{"formula": "BiCu2Sn4", "sg": "R-3m", "xc": "DFT-r2SCAN", "min. optical phonon freq. at Γ (imag. as negative) [cm-1]": 41.92}
{"formula": "Ba2TlTaO6", "sg": "Fm-3m", "xc": "DFT-r2SCAN", "min. optical phonon freq. at Γ (imag. as negative) [cm-1]": -91.97}
{"formula": "MgPbCdSnTe4", "sg": "P2/m", "xc": "PET-MAD-S 1.6 (machine-learned potential)", "min. optical phonon freq. at Γ (imag. as negative) [cm-1]": 28.35}
{"formula": "Rb2CdBr4", "sg": "I4/mmm", "xc": "DFT-HSE06", "min. optical phonon freq. at Γ (imag. as negative) [cm-1]": 19.37}
{"formula": "WO3", "sg": "Pbcn", "case": "+1% uniaxial strain along [100]", "xc": "DFT-r2SCAN", "min. optical phonon freq. at Γ (imag. as negative) [cm-1]": -39.82}
{"formula": "HgCd4STe4", "sg": "R3m", "xc": "DFT-r2SCAN", "min. optical phonon freq. at Γ (imag. as negative) [cm-1]": 17.57}
{"formula": "Na2InGaS4", "sg": "I-4", "case": "lattice parameters set to Na2InGaSe4 values", "xc": "DFT-r2SCAN", "min. optical phonon freq. at Γ (imag. as negative) [cm-1]": 74.94, "mean clamped-ion dielectric constant": 4.160, "zero-frequency electronic refractive index (directional average)": 2.040, "n_e − n_o": 0.029}
{"formula": "In2Te", "sg": "C2/m", "xc": "DFT-r2SCAN", "remark": "doubtful", "min. optical phonon freq. at Γ (imag. as negative) [cm-1]": 22.71}